With optPBE-vdW, we obtain for Mg<sub>2</sub>InO<sub>4</sub> [#139] a unit cell volume of 187.9 Å³ and a number of atoms in the cell of 14.
With DFT-r2SCAN, we obtain for YRh<sub>3</sub>C [#221] a unit cell volume of 71.65 Å³ and a number of formula units Z of 1.
With AM05, we obtain for spinel MgIn2O4 [Fd-3m] a unit cell volume of 737.6 Å³ and a number of formula units Z of 8.
With PET-OMat-S (machine-learned potential), we obtain for ZrTi<sub>2</sub>N<sub>3</sub> [#164] a unit-cell volume of 62.79 Å³ and a number of formula units Z of 1.
Calculations on VWN<sub>2</sub> [#38] with PET-MAD-S 1.6 (machine-learned potential) yield a cell volume of 150.0 Å³ and a number of atoms in the cell of 16.
Calculations on HfZrNi<sub>2</sub>Cu<sub>2</sub>Al<sub>2</sub> [#115] with DFT-r2SCAN yield a conventional cell volume of 114.5 Å³ and a number of formula units Z of 1.
With rev-vdW-DF2, we obtain for Pt<sub>2</sub>AgCu [#99] a conventional cell volume (4 atoms) of 60.23 Å³ and a volume per atom of 15.06 Å³.
With r2SCAN+rVV10, we obtain for ZnS [#63] a unit cell volume (Z = 4) of 146.9 Å³.
Calculations on LiRhAl<sub>2</sub> [#225] with DFT (LDA) yield a unit cell volume (Z = 4) of 209.9 Å³ and a volume per atom of 13.12 Å³.
With DFT-r2SCAN, we obtain for TiMo<sub>2</sub>VSi<sub>4</sub> [#25] a cell volume of 112.9 Å³ and a number of formula units Z of 1.
Calculations on CdZnSeTe [#160] with DFT-r2SCAN yield a cell volume (hexagonal axes) of 344.4 Å³ and a number of formula units Z of 3.
With SevenNet-0 (machine-learned potential), we obtain for Cr<sub>2</sub>NiCN [#36] a conventional cell volume of 177.6 Å³ and a number of formula units Z of 4.
Calculations on SnCdO2 [P4/nmm] with PET-OMat-S+D3(BJ) (machine-learned potential) yield a conventional cell volume (8 atoms) of 128.1 Å³.
Calculations on Mg<sub>3</sub>ScAlN<sub>4</sub> [#186] with DFT-r2SCAN yield a volume of the conventional unit cell of 204.8 Å³, a number of formula units Z of 2 and a volume per atom of 11.38 Å³.
With TM, we obtain for NaK<sub>2</sub>Cl<sub>3</sub> [#139] a conventional cell volume of 331.9 Å³ and a number of formula units Z of 2.
Calculations on schafarzikite-type ZnSb<sub>2</sub>O<sub>4</sub> with DFT-r2SCAN yield a volume of the unit cell of 435.7 Å³, a number of atoms in the cell of 28 and a volume per atom of 15.56 Å³.